Computed values

MgCd$_{2}$Sn$_{2}$Te$_{5}$ [I$\bar{4}$m2] by r²SCAN+SOC => conventional cell volume (Z = 2) 774.3 Å³, volume per atom 38.72 Å³
Tl$_{11}$CuPa$_{4}$F$_{32}$ [Cm] by PBE0 => unit cell volume (96 atoms) 1910 Å³
Cu$_{17}$AlP$_{9}$ [I$\bar{4}$m2] by r²SCAN => volume of the conventional unit cell (Z = 2) 736.6 Å³
In$_{3}$Ga$_{2}$Al$_{2}$P$_{7}$ [I$\bar{4}$m2] by vdW-DF3-opt1 => unit cell volume 630.6 Å³, number of atoms in the cell 28